First-principles data

[r2SCAN+U] MnSnTeO6 (P321): Cv(50 K) = 20.7 J/(mol K), Cv(100 K) = 63.9 J/(mol K), Cv(200 K) = 127.8 J/(mol K), Cv(298 K) = 165.6 J/(mol K), Cv(600 K) = 206.1 J/(mol K), Cv(1000 K) = 217.8 J/(mol K)
[PET-OMAD-S (machine-learned potential)] inverse perovskite Sc3InN: directionally averaged linear coefficient of thermal expansion (CTE) at 300 K = 8.968 ppm/K, heat-capacity-weighted average of the mode Grüneisen parameters at 300 K = 1.382, heat capacity Cp at 300 K = 110.20 J/(mol K), entropy at 298.15 K = 127.10 J/(mol K)
[PBEsol+DMFT] W-Mo compound W3Mo (Ama2): Sommerfeld coefficient = 3.264 mJ/(mol K²)
[PBEsol+DMFT] Cr-Ru-Be compound CrRu2Be (Fm-3m): Sommerfeld coefficient = 5.756 mJ/(mol K²)